formula; space group; theory; result
SnYZr; P4/nmm; r²SCAN; "interband part of Im ε(ω) at a photon energy of 0.5 eV 36; interband part of Im ε(ω) at a photon energy of 0.75 eV 25; interband part of Im ε(ω) at a photon energy of 1 eV 18; interband part of Im ε(ω) at a photon energy of 1.25 eV 16; interband part of Im ε(ω) at a photon energy of 1.5 eV 19; interband part of Im ε(ω) at a photon energy of 2 eV 18"
LiTe₆Ti₃; P-3m1; PBEsol+DMFT at 600 K with a fixed double counting, paramagnetic; "PM-state E_gap (DMFT) 0.0 eV; DMFT mass enhancement 1.30; DMFT Sommerfeld coefficient per mole of formula units 17.0 mJ/(mol K²); max. local √⟨m_z²⟩ (DMFT) 1.60 μ_B; largest screened local moment along one axis from paramagnetic DMFT 0.31 μ_B"